Simulation summary

| Compound | Symmetry | Case | Method | Remark | Result | measured |
|---|---|---|---|---|---|---|
| HfZrNi | Cm | - | DFT-r2SCAN | - | average partial charge on hafnium by Bader partitioning 0.73 e; average partial charge on zirconium by Bader partitioning 0.92 e; average partial charge on nickel by Bader partitioning -1.65 e | - |
| Rb₁₀Cu₂Cd₃Sn₃Sb₂ | Cmcm | - | DFT-r2SCAN | - | ρ_calc 4.04 g/cc; energy above the convex hull of competing phases 55 meV/atom; cohesive energy 1.97 eV per atom | - |
| Li2Ag3PuO6 | C2/m | - | DFT-r2SCAN | - | phonon free energy F_ph(50 K) 54 meV/atom; phonon free energy F_ph(100 K) 51 meV/atom; phonon free energy F_ph(200 K) 38 meV/atom; phonon free energy F_ph(298 K) 17 meV/atom; phonon free energy F_ph(600 K) -88 meV/atom; phonon free energy F_ph(1000 K) -283 meV/atom | - |
| Sr₂SnS₄ | Ama2 | Pm_Sr defect, Wyckoff position 4a at (0, 0, 0), chemical potentials most favourable to the defect | r2SCAN+rVV10 with HSE06 band edges | - | formation energy in the +1 charge state with the Fermi level at the valence band maximum -1.50 eV; formation energy in the -1 charge state with the Fermi level at the valence band maximum 3.77 eV | - |
| Ca₃Pa₂ZrN₆ | C2/m | - | DFT-r2SCAN | - | reflectance (λ = 450 nm) 24 %; reflectance (λ = 550 nm) 21 %; reflectance (λ = 633 nm) 14 %; reflectance (λ = 650 nm) 14 % | - |
| dicesium tin hexaiodide | Fm-3m | - | DFT-HSE06 | - | calculated direct band gap 1.17 eV | - |
| FrNa₂P | Pmmn | - | DFT-HSE06 | - | calculated band gap 0.65 eV | - |
| LiNiGa6 | P4/mmm | - | optPBE-vdW | - | volume per atom 18.2 A^3/atom | - |
| ZnCuSi₂O₆ | R3 | - | DFT-PBEsol | - | DOS within ~0.2 eV of E_F 0.341 states/eV per atom; spin polarization P close to the Fermi level -99.87 %; maximum spin magnetic moment on a single atom 0.619 Bohr magnetons | - |
| Sc₄GaC₂Sb | P-6m2 | (11-20) slab, 5.0 Å thick film | DFT-r2SCAN | - | electron work function 3.49 eV | - |
| Rb2NaInBr6 | I4/m | - | r2SCAN+rVV10 | - | energy offset between the first and second valence bands 0.00 eV | - |
| Mn₂₂GaB₆ | F-43m | - | DFT-r2SCAN | - | volume per atom 11.2 A^3/atom | - |
| Sc₂Rh₄Pt₂B | I4/mmm | (1 0 1) slab, 18.4 Å thick film | HISS | - | electron work function 4.66 eV | - |
| CsIrSe₂ | P-3m1 | - | r2SCAN+D3(BJ)-ATM | - | conduction-band effective mass 0.43 m_0 | - |
| Sr0.5Ca0.5SnO3/SrZrO3 on NdScO3(001) | - | - | a dielectric-dependent hybrid + SOC | - | valence band offset ΔE_v (positive if lower in SrZrO₃) -0.188 eV; calculated energy gap of Sr₀.₅Ca₀.₅SnO₃ 4.56 eV; calculated energy gap of SrZrO₃ 5.88 eV | - |
| glassy Sb₁₇Te₄₇Se₃₆ (at.%) | - | - | r2SCAN+rVV10 | a learned potential made the glass | harmonic specific heat at 500 K 0.226 kJ/(kg K); harmonic specific heat at 600 K 0.227 kJ/(kg K) | - |
| NaTbO₂ | I4₁/amd | electron carriers | r2SCAN + SOC | - | thermoelectric power (TEP) at 900 K with doping of 1e+18 per cubic centimetre -603 μV K⁻¹; thermoelectric power (TEP) at 900 K with doping of 1e+19 per cubic centimetre -407 μV K⁻¹; thermoelectric power (TEP) at 900 K with doping of 1e+20 per cubic centimetre -222 μV K⁻¹; thermoelectric power (TEP) at 900 K with doping of 1e+21 per cubic centimetre -85 μV K⁻¹ | - |
| CaRh₂GeSi | P4/nmm | - | DFT-r2SCAN | - | 3p orbital population per Si atom (occupied states) 2.9; E_F-referenced center of mass of the occupied Si 3p partial DOS -3.88 eV | - |
| Zr5VSb2 | I4/mcm | - | DFT-r2SCAN | - | DOS at E_F with SOC 0.86 per eV per atom | - |
| CaLaCrTaO₆ | Pc | - | r2SCAN+U | - | site-averaged Cr spin moment (incl. induced contributions) 4 Bohr magnetons | - |
| dodecacalcium hepta-aluminate | I-4 | - | r2SCAN+D4 | - | E_form -3.32 eV per atom | Ca12Al14O33 (mayenite, I-43d): formation enthalpy = -19431 kJ/mol (298 K) |
| cubic BaF₂ (111) on top of cubic Au (111) | - | - | r2SCAN+rVV10 | an idealized interface; this method failed its lab check | frozen-ion inverse interfacial capacitance 1.9 m²/F; frozen-ion interfacial contribution to the equivalent oxide thickness 0.7 angstrom | - |
| Cu4NiSi2S7 | P1 | - | DFT-r2SCAN | - | convex hull distance ΔE_hull 4 meV/atom; cohesive energy 4.14 eV per atom; ρ_calc 4.05 g/cc | - |
| HgZn₃O₄ | Pmn2₁ | - | r2SCAN + SOC | The undoped crystal's own electrons and holes change the coefficient by 10 μV/K or more up to 10¹⁹ per cm³ at 300 K, up to 10²⁰ at 600 K and up to 10²⁰ at 900 K, and the second set's often at heavier doping and lower temperature too. Those values, of which some even have their sign reversed, hang on the gap, and on giving electrons and holes the same relaxation time. r2SCAN usually makes a gap too narrow. HSE06 gives these bands a gap of 1.22 eV | thermopower S (undoped, a direction, 300 K) -135 μV K⁻¹; thermopower S (undoped, a direction, 600 K) -102 μV K⁻¹; thermopower S (undoped, a direction, 900 K) -92 μV K⁻¹; intrinsic Seebeck coefficient along the b axis at room temperature -150 μV K⁻¹; intrinsic Seebeck coefficient along the b axis at 600 K -106 μV K⁻¹; intrinsic Seebeck coefficient along the b axis at 900 K -92 μV K⁻¹ | - |
| Cu₂TiSe₃ | C2/m | - | DFT-PBEsol | - | lowest optical phonon frequency at Γ (imaginary shown as negative) 48.14 1/cm | - |
| SmPt₃Al₉ | R32 | - | DFT-PBEsol | 4f moments left out | net magnetic moment μ 0.00 μB per atom | - |
| Cs₂NaZnF₆ | Fm-3m | at 8 GPa | DFT-PBEsol | - | lowest optical phonon frequency at Γ (imaginary shown as negative) 88.00 1/cm | - |
| KLaSe₂ | R-3m | - | r2SCAN + SOC | - | SOC-induced split-off energy of the valence band 0.37 eV; spin-orbit-induced spin splitting in the valence band 0.00 meV; valence-band spin-splitting strength α_v 0.00 eV Å; energy separation of the spin-split conduction bands 0.00 meV; linear spin-splitting coefficient of the conduction band 0.00 eV Å | - |
| Ca2Pt12Ge7 | P-3 | - | DFT-r2SCAN | - | Ca 3d contribution to N(E_F) in states per eV per Ca atom 0.39; Pt 5d contribution to N(E_F) in states per eV per Pt atom 0.34; Ge 4s contribution to N(E_F) in states per eV per Ge atom 0.061; Ge 4p contribution to N(E_F) in states per eV per Ge atom 0.32 | - |
| ZrGeTe4 | Cmc21 | - | r2SCAN+rVV10 and r2SCAN | signs depend on the cell's orientation | piezoelectric strain coefficient d15 4.8 pC/N; piezoelectric strain coefficient d24 12.8 pC/N; piezoelectric strain coefficient d31 -2.5 pC/N; piezoelectric strain coefficient d32 7.2 pC/N; piezoelectric strain coefficient d33 2.2 pC/N | - |
| K₃NbS₄ | Pnma | (0 0 1) slab, top layer S, then 2 K | r2SCAN+rVV10 | - | surface formation energy 0.32 J m-2 | - |
| Hf₄Ni₃P₈ | P-4m2 | Te_P defect (site 3 of 4), 6.25% Te substitution | DFT-PBEsol | - | DOS within ~0.4 eV of E_F 0.428 states/eV per atom | - |